DFT results

## Rb2ZnMnCl6 (rubidium zinc manganese chloride) (space group Fm-3m, No. 225)
r2SCAN+U+rVV10 shifted to the HSE06 gap results
direct-transition absorption onset at α = 10 × 10⁴ cm⁻¹: 5.11 eV
linear absorption coefficient (direct transitions, 589 nm): 0.00 per μm
theoretical maximum power conversion efficiency of a 0.5 μm thick solar cell from direct absorption: 0.0 %

## PtNiAl2 (space group Fm-3m)
EAM (force field) results
remark: without LO-TO splitting
highest optical phonon frequency at Γ: 258 1/cm

## calcium thioaluminate (CaAl2S4) (space group Cccm, No. 66)
r²SCAN results
hole effective mass along the b axis: 0.53 m_0
c-axis hole mass m_h,c: 1.2 m_0
m_h* (∥ a): 1.6 m_0

## Ca4As2S (space group I-42d, No. 122)
r2SCAN+rVV10 results
crystal density: 3.35 g cm⁻³
decomposition energy (negative if stable): 11 meV per atom
energy of cohesion: 4.27 eV/atom

## Na2TiOS2 (space group P21/c, No. 14)
r²SCAN results
bulk modulus B_0: 32 GPa

## Mo12FeSi3 (space group Pmmm)
r²SCAN results
bulk modulus B_0: 259 GPa

## Na3Fe5O9 (sodium iron oxide) (space group C2/c, No. 15)
r²SCAN results
Curie–Weiss temperature: -1430 K

## HfTiZn intermetallic (space group I4mm, No. 107)
r²SCAN results
400–700 nm absorption cross section per volume of a sphere in water in the small-particle limit: 13 μm²/μm³
700–1350 nm absorption cross section per volume of a sphere in water in the small-particle limit: 4.5 μm²/μm³

## BaPdCuAl (space group R3m)
r²SCAN results
electric field gradient V_zz at Ba: -17.5 ×10²¹ V/m²
barium electric field gradient (EFG) asymmetry parameter: 0.00
magnitude of C_Q(Ba): 99.6 MHz
highest NQR transition frequency for Ba: 49.8 MHz
electric field gradient V_zz at Pd: 9.85 ×10²¹ V/m²
palladium electric field gradient (EFG) asymmetry parameter: 0.00

## BaPdSi3 (space group I4mm)
DFT-LDA results
V/N: 18.9 Å3/atom

## K2LiBP2O8 (space group P21/c, No. 14)
r²SCAN results
G-modulus: 32.7 GPa
Young's modulus: 82.0 GPa
Poisson ratio: 0.25
crystal density: 2.63 g cm⁻³
bulk modulus −V(∂P/∂V): 52.2 GPa
universal anisotropy index (5G_V/G_R + K_V/K_R − 6): 1.0
experimental value: K2LiBP2O8 (monoclinic): density 2.632 g/cm³ (from X-ray cell)

## K3NpO4(OH)2·2H2O (space group P21/c), (010) surface, ending in H over KO, from the bulk band edges
r²SCAN results
surface ionization potential (IP): 5.11 eV

## α-trigermanium tetranitride, p-type carriers
HSE06+SOC results
Seebeck coefficient at 900 K and a carrier concentration of 1e+18 cm⁻³: 709 μV K⁻¹
Seebeck coefficient at 900 K and a carrier concentration of 1e+19 cm⁻³: 510 μV K⁻¹
Seebeck coefficient at 900 K and a carrier concentration of 1e+20 cm⁻³: 310 μV K⁻¹
Seebeck coefficient at 900 K and a carrier concentration of 1e+21 cm⁻³: 96 μV K⁻¹

## stannite Cu2HgSiTe4 (space group I-42m, No. 121), Hg-on-Cu antisite
r2SCAN+rVV10 with HSE06 band edges results
transition level ε(0/1+) measured from the VBM: 0.84 eV
donor ionization energy (0/1+): 0.01 eV

## LaMn3Ti4O12 (lanthanum manganese titanium oxide) (space group Im-3, No. 204)
r2SCAN+U results
highest NQR transition frequency for O: 0.185 MHz

## SrV2As2 (strontium vanadium arsenide) (space group I4/mmm, No. 139)
r²SCAN results
electric field gradient V_zz at Sr: -3.64 ×10²¹ V/m²
strontium electric field gradient (EFG) asymmetry parameter: 0.00
magnitude of C_Q(Sr): 26.8 MHz
highest NQR transition frequency for Sr: 4.47 MHz
electric field gradient V_zz at V: 1.23 ×10²¹ V/m²
vanadium electric field gradient (EFG) asymmetry parameter: 0.00

## CoScO3 (cobalt scandium oxide) (space group Pnma, No. 62)
r2SCAN+U shifted to the HSE06 gap results
long-wavelength refractive index: 2.37
optical dielectric constant: 5.61
RI at 589 nm: 2.48
zero-frequency electronic birefringence Δn(0): 0.050
Δn at 589 nm: 0.060
Abbe number (ν_d): 17

## Zn3S2Se (space group P63mc, No. 186)
WC results
calculated band gap E_g: 1.52 eV

## InAsS3 (space group Cmc21, No. 36)
r2SCAN+rVV10 results
mean Bader charge on indium atoms: 1.40 e
mean Bader charge on arsenic atoms: 0.90 e
mean Bader charge on sulfur atoms: -0.77 e

## W2O3(PO4)2 (space group Pnma)
r²SCAN results
G-modulus: 40.7 GPa
Young's modulus: 95.2 GPa
Poisson ratio: 0.17
crystal density: 5.06 g cm⁻³
bulk modulus −V(∂P/∂V): 38.4 GPa
universal anisotropy index (5G_V/G_R + K_V/K_R − 6): 2.0

## V3Se3S (space group Cm)
MS-PBEl results
remark: doubtful: it includes the strain energy of another functional's geometry
mixing energy relative to V3Se4 and V3S4 in the C2/m structure: -108.1 meV per atom

## Cu2InAlSe3S (space group P1, No. 1), evaluated at temperature T = 300 K
r²SCAN results
upper cut-off frequency enclosing 50% of the integrated spectral thermal conductivity κ(ω) for 100 nm grains: 42 1/cm
upper cut-off frequency enclosing 90% of the integrated spectral thermal conductivity κ(ω) for 100 nm grains: 73 1/cm

## FeScTeO6 (space group P42nm, No. 102)
r2SCAN+U results
Fe 3d orbital occupancy per atom: 5.6
occupied Fe 3d band centre relative to the VBM: -5.93 eV
Sc 3d orbital occupancy per atom: 1.1
occupied Sc 3d band centre relative to the VBM: -3.13 eV
Te 5s orbital occupancy per atom: 0.7
occupied Te 5s band centre relative to the VBM: -9.80 eV

## 2H-molybdenum(IV) telluride, Co dopant on a Mo site
HSE results
zero-phonon transition energy for electron capture by the q = 0 defect: 0.61 eV
d_FC (electron capture, initial charge state 0): 0.11 eV
mean phonon energy ħω for electron capture at q = 0: 15 meV
lower limit of the Huang-Rhys parameter for electron capture at q = 0: 7.4
classical energy barrier to non-radiative electron capture by the defect in charge state 0: 0.55 eV
emission peak energy for radiative electron capture in charge state 0: 0.50 eV

## Sc3Zn4Sn2 intermetallic (space group C2/m, No. 12)
r²SCAN results
interband ε_2 at 0.5 eV: 50
interband ε_2 at 0.75 eV: 37
interband ε_2 at 1 eV: 24
interband ε_2 at 1.25 eV: 18
interband ε_2 at 1.5 eV: 19
interband ε_2 at 2 eV: 19

## Ti2Zn5Si (titanium zinc silicide) (space group Pbam, No. 55)
r²SCAN results
formation enthalpy: -0.34 eV/atom

## CsCrGe2Cl8 (space group P-3)
r2SCAN+U+rVV10 results
Cs 5p orbital occupancy per atom: 6.0
occupied Cs 5p band centre relative to the VBM: -6.60 eV
Cr 3d orbital occupancy per atom: 4.5
occupied Cr 3d band centre relative to the VBM: -2.64 eV
Ge 4s orbital occupancy per atom: 1.9
occupied Ge 4s band centre relative to the VBM: -5.52 eV

## rutile magnesium difluoride (space group P42/mnm, No. 136)
HSE06+D3 results
remark: of the electrons alone, at long wavelengths
n: 1.39
linear birefringence: 0.0121
experimental value: refractive index 1.39 (at 500 nm, wavelength approximate), size of the birefringence 0.012 (single crystal, at 589.3 nm)

## Pt2CdZn (space group P4/mmm)
r2SCAN+SOC results
remark: The undoped crystal's own electrons and holes change the coefficient by 10 μV/K or more up to 10²¹ per cm³ at 300 K, up to 10²¹ at 600 K and up to 10²¹ at 900 K, and the second set's often at heavier doping and lower temperature too. Those values hang on the overlap, and on giving electrons and holes the same relaxation time
σ_aa/τ at zero doping and T = 300 K: 840 ×10¹⁸ per Ω m s
σ_aa/τ at zero doping and T = 600 K: 850 ×10¹⁸ per Ω m s
σ_aa/τ at zero doping and T = 900 K: 850 ×10¹⁸ per Ω m s
undoped electrical conductivity over relaxation time along the c axis at 300 K: 1200 ×10¹⁸ per Ω m s
undoped electrical conductivity over relaxation time along the c axis at 600 K: 1200 ×10¹⁸ per Ω m s
undoped electrical conductivity over relaxation time along the c axis at 900 K: 1200 ×10¹⁸ per Ω m s

## collinsite (Ca2Mg(PO4)2·2H2O)
r²SCAN results
hole mass along an axis tilted 17° from [10−1]: 2.5 m_0
effective hole mass along a direction 15 degrees from the crystallographic b axis: 3.8 m_0
hole mass along an axis tilted 5° from [111]: 7.4 m_0

## K2NiF4-type Ba2ZrO4, (001) biaxial strain, ε = -4.5%
SevenNet-l3i5+D3(BJ) (machine-learned potential) results
remark: without LO-TO splitting
highest optical phonon frequency at Γ: 677 1/cm

## Cd3ZnTe4 (cadmium zinc telluride) (space group Amm2, No. 38)
vdW-DF-C09 results
V/N: 32.4 Å3/atom